We ran HSE06 on a nitrogen interstitial defect (N_i) in a-LaHfO (atomic ratio La:Hf:O = 18.2:18.2:63.6) (mean over sites) (remark: this method failed its lab check; a learned potential made the glass) and found that its (+1/0) thermodynamic transition level above the valence band edge is 2.40 eV, its (+1/0) thermodynamic transition level below the conduction band edge is 2.93 eV, its (0/−1) thermodynamic transition level above the valence band edge is 2.50 eV, its (0/−1) thermodynamic transition level below the conduction band edge is 2.83 eV, its (−1/−2) thermodynamic transition level above the valence band edge is 3.28 eV and its (−1/−2) thermodynamic transition level below the conduction band edge is 2.06 eV. We ran r2SCAN with HSE06 band edges on nickel at the copper position (NiCu) in wurtz-stannite HgCu2SiS4 and found that its (+1/0) thermodynamic transition level above the valence band edge is 0.85 eV, its (+1/0) thermodynamic transition level below the conduction band edge is 0.78 eV, its (0/−1) thermodynamic transition level above the valence band edge is 1.60 eV and its (0/−1) thermodynamic transition level below the conduction band edge is 0.04 eV. When Sb on Si's site in α-quartz SiO2 [P3221] is calculated with HSE06, the (+1/0) thermodynamic transition level above the valence band edge is 3.56 eV, the (+1/0) thermodynamic transition level below the conduction band edge is 4.25 eV, the (0/−1) thermodynamic transition level above the valence band edge is 4.13 eV and the (0/−1) thermodynamic transition level below the conduction band edge is 3.68 eV. When manganese at the magnesium position (MnMg) in Mg2GeSiN4 [Pmn2_1, No. 31] is calculated with r2SCAN with HSE06 band edges, the (+2/+1) thermodynamic transition level above the valence band edge is 0.64 eV, the (+2/+1) thermodynamic transition level below the conduction band edge is 3.33 eV, the (+1/0) thermodynamic transition level above the valence band edge is 1.34 eV and the (+1/0) thermodynamic transition level below the conduction band edge is 2.63 eV. We ran r2SCAN with HSE06 band edges on Cr on Ga's site in ZnInGaO4 [R3m] and found that its (+3/+2) thermodynamic transition level above the valence band edge is 0.26 eV, its (+3/+2) thermodynamic transition level below the conduction band edge is 2.75 eV, its (+2/+1) thermodynamic transition level above the valence band edge is 0.82 eV, its (+2/+1) thermodynamic transition level below the conduction band edge is 2.19 eV, its (+1/0) thermodynamic transition level above the valence band edge is 1.96 eV and its (+1/0) thermodynamic transition level below the conduction band edge is 1.05 eV. We ran r2SCAN with HSE06 band edges on Nb on Ti's site in orthorhombic CaTiO3 [Pnma] (remark: further charges may be stable; By its imaginary polar vibration the perfect crystal would distort at 0 K, and these numbers are for the undistorted form) and found that its (+1/0) thermodynamic transition level above the valence band edge is 3.92 eV and its (+1/0) thermodynamic transition level below the conduction band edge is 0.00 eV. We ran r2SCAN with HSE06 band edges on carbon at the oxygen position (CO) in insoluble anhydrite (CaSO4) (site 8f at 0 0.2 0.58) and found that its (+2/+1) thermodynamic transition level above the valence band edge is 1.53 eV, its (+2/+1) thermodynamic transition level below the conduction band edge is 6.56 eV, its (+1/0) thermodynamic transition level above the valence band edge is 3.00 eV, its (+1/0) thermodynamic transition level below the conduction band edge is 5.09 eV, its (−1/−2) thermodynamic transition level above the valence band edge is 5.73 eV and its (−1/−2) thermodynamic transition level below the conduction band edge is 2.36 eV. When interstitial O in Bi2W2O9 [Pbcn] is calculated with r2SCAN with HSE06 band edges (remark: further charges may be stable), the (+4/+3) thermodynamic transition level above the valence band edge is 0.39 eV, the (+4/+3) thermodynamic transition level below the conduction band edge is 3.17 eV, the (+3/+2) thermodynamic transition level above the valence band edge is 0.50 eV, the (+3/+2) thermodynamic transition level below the conduction band edge is 3.07 eV, the (+2/+1) thermodynamic transition level above the valence band edge is 0.78 eV and the (+2/+1) thermodynamic transition level below the conduction band edge is 2.79 eV. When a pair made of magnesium at the hafnium position and magnesium at the hafnium position (MgHf–MgHf) in monoclinic HfO2 is calculated with r2SCAN (remark: Mg_Hf–Mg_Hf(-4) may not be converged), the (−2/−4) thermodynamic transition level above the valence band edge is 1.14 eV. We ran DD-RSH-CAM on silicon at the aluminum position (SiAl) in Al3AgAs2Te2 [P-4m2, No. 115] (site 1d at 0 0 0.5) (remark: further charges may be stable) and found that its (+1/−1) thermodynamic transition level above the valence band edge is 1.39 eV and its (+1/−1) thermodynamic transition level below the conduction band edge is 0.34 eV. When chromium at the germanium position (CrGe) in GeSeS [P2_1/c, No. 14] is calculated with r2SCAN+rVV10 with HSE06 band edges, the (+1/0) thermodynamic transition level above the valence band edge is 0.31 eV, the (+1/0) thermodynamic transition level below the conduction band edge is 2.30 eV, the (0/−1) thermodynamic transition level above the valence band edge is 1.51 eV and the (0/−1) thermodynamic transition level below the conduction band edge is 1.10 eV. When La on Ca's site in CaGaO(BO3) [Ccc2] is calculated with HSE06, the (+1/−1) thermodynamic transition level above the valence band edge is 5.20 eV and the (+1/−1) thermodynamic transition level below the conduction band edge is 0.65 eV. When O vacancy in pyrochlore Y2Ge2O7 [Fd-3m] (site 48f at 0.42 0.12 0.12) is calculated with HSE06, the (+2/0) thermodynamic transition level above the valence band edge is 3.50 eV, the (+2/0) thermodynamic transition level below the conduction band edge is 1.69 eV, the (0/−1) thermodynamic transition level above the valence band edge is 4.98 eV, the (0/−1) thermodynamic transition level below the conduction band edge is 0.20 eV, the (−1/−2) thermodynamic transition level above the valence band edge is 5.00 eV and the (−1/−2) thermodynamic transition level below the conduction band edge is 0.19 eV. We ran HSE06 on a vacancy on the oxygen sublattice (VO) in strontianite (SrCO3) (site 8d at 0.09 0.03 0.82) and found that its (+2/+1) thermodynamic transition level above the valence band edge is 1.66 eV, its (+2/+1) thermodynamic transition level below the conduction band edge is 4.78 eV, its (+1/0) thermodynamic transition level above the valence band edge is 2.52 eV, its (+1/0) thermodynamic transition level below the conduction band edge is 3.92 eV, its (0/−1) thermodynamic transition level above the valence band edge is 5.65 eV and its (0/−1) thermodynamic transition level below the conduction band edge is 0.79 eV. We ran DD-RSH-CAM on magnesium at the indium position (MgIn) in Ti2In2O7 [C2/m, No. 12] and found that its (0/−1) thermodynamic transition level above the valence band edge is 2.01 eV and its (0/−1) thermodynamic transition level below the conduction band edge is 4.14 eV. We ran r2SCAN+rVV10 with HSE06 band edges on fluorine at the selenium position (FSe) in GaCd2AgSe4 [I-42m, No. 121] and found that its (+1/−1) thermodynamic transition level above the valence band edge is 1.25 eV and its (+1/−1) thermodynamic transition level below the conduction band edge is 0.20 eV. We ran HSE06 on a titanium interstitial (Ti_i) in TiSrO3 [R-3c, No. 167] (remark: By its imaginary polar vibration the perfect crystal would distort at 0 K, and these numbers are for the undistorted form) and found that its (+4/+3) thermodynamic transition level above the valence band edge is 2.62 eV and its (+4/+3) thermodynamic transition level below the conduction band edge is 0.79 eV. We ran HSE06 on a pair made of nitrogen at the oxygen position and aluminum at the silicon position (NO–AlSi) in ZrSiO4 [I4_1/amd, No. 141] (remark: Al_Si–N_O(+6) has rearranged away from the named sites; Al_Si–N_O(+6) may not be converged; Al_Si–N_O(+4) has rearranged away from the named sites) and found that its (+6/+4) thermodynamic transition level above the valence band edge is 0.95 eV and its (+6/+4) thermodynamic transition level below the conduction band edge is 5.51 eV. When phosphorus at the sulfur position (PS) in NbS3-I [P-1, No. 2] (site 2i at 0.04 0.13 0.84) is calculated with r2SCAN+rVV10 with HSE06 band edges, the (+1/0) thermodynamic transition level above the valence band edge is 0.54 eV, the (+1/0) thermodynamic transition level below the conduction band edge is 0.55 eV, the (0/−1) thermodynamic transition level above the valence band edge is 0.93 eV and the (0/−1) thermodynamic transition level below the conduction band edge is 0.16 eV. We ran HSE06 on lithium at the calcium position (LiCa) in Zn2CuCa2P3 [P6_3/mmc, No. 194] and found that its (0/−1) thermodynamic transition level above the valence band edge is 0.02 eV and its (0/−1) thermodynamic transition level below the conduction band edge is 0.87 eV. When an indium-on-sulfur antisite defect (InS) in In3YS6 [P2_1/m, No. 11] (site 2e at 0.1 0.25 0.45) is calculated with r2SCAN with HSE06 band edges (remark: further charges may be stable; From another starting structure this defect rearranged the whole cell, so a lower form exists, its energies are upper limits, and its levels may be wrong), the (0/−1) thermodynamic transition level above the valence band edge is 1.72 eV and the (0/−1) thermodynamic transition level below the conduction band edge is 0.25 eV. When tantalum at the titanium position (TaTi) in TiBa2S4 [P2_1/m, No. 11] is calculated with HSE06 (remark: further charges may be stable), the (+1/0) thermodynamic transition level above the valence band edge is 2.86 eV and the (+1/0) thermodynamic transition level below the conduction band edge is 0.44 eV. We ran r2SCAN+rVV10 with HSE06 band edges on a hydrogen interstitial defect (H_i) in Mg2BaP2 [P-3m1, No. 164] and found that its (+1/−1) thermodynamic transition level above the valence band edge is 1.03 eV and its (+1/−1) thermodynamic transition level below the conduction band edge is 0.76 eV. We ran HSE06 on boron at the silicon position (BSi) in Al2SiO5 [Pnnm, No. 58] and found that its (+1/0) thermodynamic transition level above the valence band edge is 1.02 eV, its (+1/0) thermodynamic transition level below the conduction band edge is 5.80 eV, its (0/−1) thermodynamic transition level above the valence band edge is 1.24 eV and its (0/−1) thermodynamic transition level below the conduction band edge is 5.59 eV.